DFT results

- Sr3RhAu (space group P2_1/c): r²SCAN energy above the hull (EAH) 22 meV per atom, E_coh per atom 3.28 eV atom⁻¹, density of states at the Fermi level 0.40 per eV per atom, Sommerfeld parameter γ from the bare DOS at EF 4.75 mJ/(mol K²), crystallographic density Dx 5.91 g/cm³, energy of formation including the spin-orbit interaction -0.430 eV atom⁻¹
- Ru2NbGe (space group I4/mmm): r²SCAN energy above the hull (EAH) 40 meV per atom, E_coh per atom 6.10 eV atom⁻¹, density of states at the Fermi level 0.41 per eV per atom, Sommerfeld parameter γ from the bare DOS at EF 3.84 mJ/(mol K²), crystallographic density Dx 10.39 g/cm³
- Cu3Sn:Pd,Ga (6 Pd_Cu per 30 Cu sites, 2 Ga_Sn per 10 Sn sites): r²SCAN ΔV/V on formation from the elements -9.52 %, formation energy (E_form) -0.139 eV/atom, energy above the convex hull of competing phases 0.058 eV/atom
- a-Si0.53Zn0.18B0.16Al0.13O1.68: r2SCAN+rVV10 (remark: a learned potential made the glass) vibrational entropy at 300 K 1.86 k_B per atom, energy of zero-point motion 100 meV per atom
- TiNbCN (space group Pmm2): PBEsol+DMFT γel 8.424 mJ/(mol K²)
- BiAl2Se4 (space group P4/nnc): PBEsol, harmonic, at constant volume harmonic Cv(298 K) from PBEsol 161.0 J/(mol K)
- Y2CoGe2 (space group C2/m): r²SCAN energy above the hull (EAH) 16 meV per atom, E_coh per atom 4.92 eV atom⁻¹, density of states at the Fermi level 0.54 per eV per atom, Sommerfeld parameter γ from the bare DOS at EF 6.40 mJ/(mol K²), crystallographic density Dx 6.40 g/cm³
- Cu2ZrTe2S (space group C2/m): r²SCAN energy above the hull (EAH) 40 meV per atom, E_coh per atom 4.23 eV atom⁻¹, density of states at the Fermi level 0.03 per eV per atom, Sommerfeld parameter γ from the bare DOS at EF 0.48 mJ/(mol K²), crystallographic density Dx 5.80 g/cm³, energy of formation including the spin-orbit interaction -0.727 eV atom⁻¹
- CaZrIr (space group P4/nmm): r²SCAN energy above the hull (EAH) 18 meV per atom, E_coh per atom 5.60 eV atom⁻¹, density of states at the Fermi level 1.20 per eV per atom, Sommerfeld parameter γ from the bare DOS at EF 8.49 mJ/(mol K²), crystallographic density Dx 7.25 g/cm³, energy of formation including the spin-orbit interaction -0.625 eV atom⁻¹
- Zr4MoIn3 (space group P4/mmm): r²SCAN energy above the hull (EAH) 47 meV per atom, E_coh per atom 4.76 eV atom⁻¹, density of states at the Fermi level 0.72 per eV per atom, Sommerfeld parameter γ from the bare DOS at EF 13.52 mJ/(mol K²), crystallographic density Dx 7.80 g/cm³
- Gd5Y3O12 (space group I212121): harmonic phonons in HSE06 (as a correction to r2SCAN's, with PBEsol's Born charges) lattice vibrational entropy at 298 K from HSE06 harmonic phonons 438 J/(mol K), isochoric phonon heat capacity at 298 K (harmonic, HSE06 hybrid functional) 410 J/(mol K), upper-to-lower edge frequency ratio of the lowest phonon band gap (HSE06, 1 if no gap) 1.03, maximum HSE06 phonon frequency at Γ (no NAC) 579 cm^-1, largest imaginary phonon frequency (HSE06, given as negative, 0 if none) 0 cm^-1, lowest HSE06 optical phonon frequency at Γ (negative if imaginary) 97 cm^-1
- ScTiCu4Al2 (space group I41/amd): PBEsol+DMFT γel 6.480 mJ/(mol K²)